{"compound": "FrLa3F10", "space_group": "Fm-3m", "method": "DFT (r2SCAN)", "energy above hull (E_hull) [meV atom⁻¹]": 8, "density ρ [g/cm^3]": 5.73, "E_form (SOC) [eV atom⁻¹]": -4.258}
{"compound": "La2Zn2In", "space_group": "No. 127", "system": "(100) surface plane, 10.8 Å thick layer", "method": "PET-OMAD-S (machine-learned potential)", "E_surf [J/m2]": 0.89}